Simulation summary

gamma-CuTi-type ZrAg by DFT (PBEsol) -> unit-cell volume 77.50 Å³, number of formula units Z 2
L21 Ni₂ZrGa by DFT (PBEsol) -> unit-cell volume 219.5 Å³, number of atoms in the cell 16
Nb4Co7Ga2Ge2 [P-421m] by r2SCAN meta-GGA -> unit-cell volume 403.2 Å³, number of formula units Z 2
NiTe₂ [R-3m] by rVV10 -> unit-cell volume (hexagonal axes) 238.1 Å³, number of formula units Z 3
Sc₅PdAl₄ [P4/mmm] by vdW-DF2 -> unit-cell volume (10 atoms) 197.2 Å³
Sn₂Zn₂Se₃Te [C2] by MACE-MPA-0 (machine-learned potential) (remark: doubtful: it relaxed to a cell whose proportions differ from the given one's by over 8%) -> unit-cell volume 461.7 Å³, number of atoms in the cell 16
HgGeSe [Pmmn] by DFT (PBEsol) -> unit-cell volume 147.1 Å³, number of atoms in the cell 6
Bi₄Sb₂Te₅Se [P3m1] by PBE+D3(BJ) -> unit-cell volume 384.5 Å³, number of formula units Z 1